{"compound": "Lu2CoS2O14Te2", "space_group": "P-1", "system": "temperature: 300 K", "method": "r2SCAN+U", "frequency at 50% cumulative lattice thermal conductivity for 100 nm grains [cm⁻¹]": 44, "frequency at 90% cumulative lattice thermal conductivity for 100 nm grains [cm⁻¹]": 163}
{"compound": "PtRb2Se2", "space_group": "Immm", "method": "DD-RSH-CAM", "calculated band-gap energy [eV]": 2.74}